{"compound": "Cd₂Sn₂As₂BiSb", "space_group": "#5", "method": "DFT-HSE06", "remark": "doubtful: the gap is so narrow that the bands may be crossed or inverted", "computed VBM–CBM gap [eV]": 0.1}
{"compound": "HfZrB", "space_group": "#10", "method": "optB88-vdW", "computed VBM–CBM gap [eV]": 0.0}